We ran r2SCAN+rVV10 on monoclinic La₂PdSe₄ [P2₁/c] and found that its mass per unit volume is 6.61 g/cm^3, its energy relative to competing phases is 14 meV/atom and its cohesive energy (E_coh) is 5.16 eV per atom.
We ran r2SCAN on tetragonal YPS [P4/nmm] and found that its mass per unit volume is 4.33 g/cm^3, its energy relative to competing phases is 62 meV/atom, its cohesive energy (E_coh) is 5.23 eV per atom and its N(EF) is 0.08 per eV per atom.
We ran r2SCAN+D4 on monoclinic ThTe₂I₂ [C2/m] and found that its mass per unit volume is 6.00 g/cm^3 and its energy relative to competing phases is -14 meV/atom.
When monoclinic La₂CuTcO₆ [P2₁/c] is calculated with r2SCAN+rVV10, the mass per unit volume is 7.13 g/cm^3, the energy relative to competing phases is 2 meV/atom and the cohesive energy (E_coh) is 6.27 eV per atom.
When K2Co(HPO3)2·2H2O [C2/m] is calculated with r2SCAN, the mass per unit volume is 2.52 g/cm^3, the energy relative to competing phases is 65 meV/atom and the cohesive energy (E_coh) is 4.22 eV per atom.
When orthorhombic Ag₂VO₄ [Cmcm] is calculated with r2SCAN, the mass per unit volume is 5.76 g/cm^3, the energy relative to competing phases is 43 meV/atom, the cohesive energy (E_coh) is 4.45 eV per atom and the N(EF) is 0.26 per eV per atom.
We ran r2SCAN+U on hexagonal cesium vanadium trichloride (CsVCl₃) [P6₃/mmc] and found that its mass per unit volume is 3.44 g/cm^3 and its energy relative to competing phases is -59 meV/atom.
We ran r2SCAN+rVV10 on monoclinic CuTe₂I [P2₁/c] and found that its mass per unit volume is 5.90 g/cm^3, its energy relative to competing phases is -24 meV/atom and its cohesive energy (E_coh) is 2.79 eV per atom.
We ran r2SCAN+U on monoclinic CoP₂O₇ [P2₁] and found that its mass per unit volume is 3.36 g/cm^3 and its energy relative to competing phases is 127 meV/atom.
When tetragonal Lu₂Au₂In [P4/mbm] is calculated with r2SCAN, the mass per unit volume is 12.90 g/cm^3, the energy relative to competing phases is -14 meV/atom, the cohesive energy (E_coh) is 4.45 eV per atom and the N(EF) is 0.47 per eV per atom.
We ran r2SCAN on NiAs-type magnesium oxide (no spin) and found that its mass per unit volume is 3.55 g/cm^3 and its cohesive energy (E_coh) is 5.09 eV per atom. As measured, MgO (Fm-3m) has a cohesive energy of 1000 kJ/mol (not a direct heat of vaporisation). As measured, MgO (periclase, cubic, Fm-3m) has a density of 3.6 g/cm³.
When NaLiMnO3 [C2/m] is calculated with r2SCAN, the mass per unit volume is 3.97 g/cm^3 and the cohesive energy (E_coh) is 4.52 eV per atom.
When LiCaN [Pnma] is calculated with r2SCAN, the mass per unit volume is 2.39 g/cm^3, the energy relative to competing phases is -37 meV/atom and the cohesive energy (E_coh) is 3.59 eV per atom.
We ran r2SCAN on tetragonal SrLaNiO₄ [I4mm] and found that its mass per unit volume is 6.42 g/cm^3, its cohesive energy (E_coh) is 5.76 eV per atom and its N(EF) is 0.12 per eV per atom.
When Th2Mn3Os [P63/mmc] is calculated with r2SCAN, the mass per unit volume is 11.69 g/cm^3, the cohesive energy (E_coh) is 5.09 eV per atom and the N(EF) is 0.925 per eV per atom.
We ran r2SCAN on hexagonal YIrP [P6̄m2] (no spin) and found that its mass per unit volume is 9.16 g/cm^3 and its N(EF) is 0.633 per eV per atom.
We ran r2SCAN on rhombohedral Fe₃ZnC [R3̄m] and found that its mass per unit volume is 7.18 g/cm^3, its cohesive energy (E_coh) is 4.53 eV per atom and its N(EF) is 0.336 per eV per atom.
We ran r2SCAN on rhombohedral ordered K₂.₅Li₂.₅Sb [R3̄m] and found that its mass per unit volume is 1.63 g/cm^3, its energy relative to competing phases is 38 meV/atom, its cohesive energy (E_coh) is 1.88 eV per atom and its N(EF) is 0.31 per eV per atom.
When orthorhombic NiTa₂Se₃S₂ [Cmcm] is calculated with r2SCAN+rVV10, the mass per unit volume is 7.09 g/cm^3, the energy relative to competing phases is 12 meV/atom, the cohesive energy (E_coh) is 5.41 eV per atom and the N(EF) is 0.19 per eV per atom.
We ran rev-vdW-DF2 on HgScF3 [Pm-3m] and found that its mass per unit volume is 6.70 g/cm^3 and its energy relative to competing phases is 257 meV/atom.
When rhombohedral rubidium hexafluoroniobate (RbNbF₆) [R3̄] is calculated with r2SCAN, the mass per unit volume is 3.76 g/cm^3, the energy relative to competing phases is -53 meV/atom and the cohesive energy (E_coh) is 4.97 eV per atom.
We ran r2SCAN+rVV10 on rhombohedral RbPb₂IO₆ [R3] and found that its mass per unit volume is 7.58 g/cm^3, its energy relative to competing phases is 30 meV/atom and its cohesive energy (E_coh) is 3.64 eV per atom.
When MgZrN2 [P3m1] is calculated with r2SCAN, the mass per unit volume is 4.69 g/cm^3 and the cohesive energy (E_coh) is 5.76 eV per atom.
We ran r2SCAN on orthorhombic CsRbScF₅ [Pmmm] and found that its mass per unit volume is 3.44 g/cm^3 and its cohesive energy (E_coh) is 4.90 eV per atom.
When K5BP2Cl2 [Cmmm] is calculated with r2SCAN+rVV10, the mass per unit volume is 1.85 g/cm^3, the energy relative to competing phases is 55 meV/atom and the cohesive energy (E_coh) is 3.25 eV per atom.
When cubic LaOs₄Sb₁₂ [Im3̄] is calculated with r2SCAN, the mass per unit volume is 9.54 g/cm^3, the energy relative to competing phases is -32 meV/atom, the cohesive energy (E_coh) is 4.20 eV per atom and the N(EF) is 0.58 per eV per atom.
We ran r2SCAN on tetragonal Pd₂PbBi₂ [I4/mmm] and found that its mass per unit volume is 11.86 g/cm^3, its energy relative to competing phases is 78 meV/atom, its cohesive energy (E_coh) is 3.29 eV per atom and its N(EF) is 0.43 per eV per atom.
When tetragonal TlPd₂O₄ [I4₁/a] is calculated with PBE, the mass per unit volume is 9.07 g/cm^3, the energy relative to competing phases is 42 meV/atom, the cohesive energy (E_coh) is 3.67 eV per atom and the N(EF) is 0.48 per eV per atom.
When triclinic Cs₄HgTeF₄ [P1̄] is calculated with rev-vdW-DF2, the mass per unit volume is 5.19 g/cm^3 and the energy relative to competing phases is 92 meV/atom.
When tetragonal potassium peroxochromate (K₃Cr(O₂)₄) [I4̄2m] is calculated with r2SCAN+U, the mass per unit volume is 2.91 g/cm^3 and the energy relative to competing phases is 172 meV/atom. Experiment gives K3Cr(O2)4 (I-42m) a density of 2.89 g/cm³ (tetragonal).
We ran r2SCAN+U+rVV10 on orthorhombic iron oxychloride (FeOCl) [Pmmn] and found that its mass per unit volume is 3.62 g/cm^3 and its energy relative to competing phases is 1 meV/atom. In experiments on it, the density is 3.606 g/cm³ (single crystal, X-ray density).
We ran r2SCAN+U on monoclinic ferroferric oxide (Fe₃O₄) [P2₁/m] and found that its mass per unit volume is 4.98 g/cm^3. In experiments on Fe3O4 (magnetite, inverse spinel, Fd-3m), the density is 5.18 g/cm³.